{"formula": "TaNb2B4", "sg": "Immm, orthorhombic", "xc": "DFT-r2SCAN", "optical dielectric constant (real part, 633 nm)": -0.24, "Im(ε) at 633 nm": 18}
{"formula": "Hf", "sg": "Fm-3m", "xc": "DFT-r2SCAN", "optical dielectric constant (real part, 633 nm)": -7.3, "Im(ε) at 633 nm": 14}